{"compound": "Rb2AgRhI6", "space_group": "#164", "system": "without spin polarization", "method": "r²SCAN+rVV10", "V/N [Å³/atom]": 37.9}